{"formula": "Ag₇Zn₂Al₃", "sg": "P2/m, no. 10", "xc": "r2SCAN meta-GGA", "ΔE_f [eV atom⁻¹]": 0.02}
{"formula": "Ti₉Cr₄Co", "sg": "P6₃/mmc, no. 194", "xc": "r2SCAN meta-GGA", "V/N [Å^3/atom]": 15.7}
{"formula": "RhSn2", "sg": "Fm-3m", "xc": "HSE06 hybrid DFT", "remark": "doubtful", "electronic density of states near the Fermi level (within about 0.4 eV) [states/eV per atom]": 0.380}
{"formula": "TlNi2Se2", "sg": "I4/mmm", "xc": "r2SCAN meta-GGA", "ε_1 at 633 nm": 4.1, "ε″(633 nm)": 7.6}